{"compound": "BaO5SrY2", "space_group": "P-1", "system": "P-1 ordering, 0% unlike pairs", "method": "GGA-PBEsol", "relative energy E_rel (reference: Cm ordering) [meV/atom]": -3.776}